Calculated properties

| crystal | space group | case | method | remark | energy of defect formation with the Fermi level at the gap centre [eV] |
|---|---|---|---|---|---|
| La₃YO₆ | Ia3̄ | Mg-on-La substitution, at the chemical potential limit most favorable to the defect | r²SCAN with HSE06 band edges | - | 1.65 |
| SbO(AsO₄) | P2₁2₁2₁ | F-on-O substitution, 4a (0.08, 0.82, 0.03), allowed μ_i giving the lowest defect ΔH_f | r²SCAN with HSE06 band edges | further charges may be stable | -0.49 |
| GaAlO₃ | R32 | Mg-on-Al substitution, at the chemical potential limit most favorable to the defect | r²SCAN with HSE06 band edges | - | 0.45 |
| BaHgSe₂ | Pmc2₁ | Eu-on-Hg substitution, 2b position, fractional coordinates 0.5, 0.14, 0.51, optimal growth conditions for forming the defect | r²SCAN+rVV10 with HSE06 band edges | - | 0.89 |
| BaCa₂(CO₃)₂F₂ | Cmcm | La-on-Ca substitution, at the chemical potential limit most favorable to the defect | r²SCAN with HSE06 band edges | - | 0.54 |
| C₄H₂Cl₂N₄O₂ | C2/c | H vacancy, Wyckoff position 8f (0.1, 0.07, 0.01), chemical potentials set by the host's decomposition products | r²SCAN+rVV10 with HSE06 band edges | - | 1.88 |
| SrBiS₂F | P4/nmm | Bi-on-Sr antisite, at the chemical potential limit most favorable to the defect | r²SCAN+rVV10 with HSE06 band edges | further charges may be stable; By its imaginary polar vibration the perfect crystal would distort at 0 K, and these numbers are for the undistorted form | -0.12 |
| AuGaS₂ | Cc | Mg-on-Ga substitution, at the chemical potential limit most favorable to the defect | r²SCAN with HSE06 band edges | - | 0.06 |
| calcium magnesium diphosphate (CaMgP₂O₇) | P1̄ | Ca vacancy, at the chemical potential limit most favorable to the defect | r²SCAN with HSE06 band edges | - | -0.28 |
| HgBeTe₂ | I4̄2d | Hg interstitial, at the chemical potential limit most favorable to the defect | r²SCAN+rVV10 with HSE06 band edges | further charges may be stable | 2.72 |
| Ca₃Ge₂As₄ | P2₁/c | C-on-As substitution, 4e (0.03, 0.69, 0.22), under optimal growth conditions for forming this defect | r²SCAN with HSE06 band edges | - | 2.35 |
| bismuth tellurium iodide (BiTeI) | P2₁/m | N-on-Te substitution, in equilibrium with the competing phases the host would decompose into | r²SCAN+rVV10 with HSE06 band edges | further charges may be stable | 2.97 |